Computed values

At the r2SCAN meta-GGA level, tetragonal ZnAs2 (zinc diarsenide) (I4122, #98) shows a largest shear thickness coupling k2 of 0.6 %, a largest clamped film e31f of 0.35 C/m² and a largest harvesting figure of 0.68 GPa.
At the r²SCAN+rVV10 level, K6CdTe4 (P63mc) shows a formation energy of -1.15 eV per atom.
According to r2SCAN meta-GGA, monoclinic TaNi4IrCuTe2 (C2/m, #12) has a density of 10.88 g/cm³, an energy above competing phases of 31 meV/atom, a cohesive energy of 4.98 eV/atom and a states at Fermi level of 0.36 per eV per atom.
According to r²SCAN+rVV10, monoclinic CsSbBr6 (C2/m, #12) (remark: elastically unstable) has a density of 4.10 g/cm³.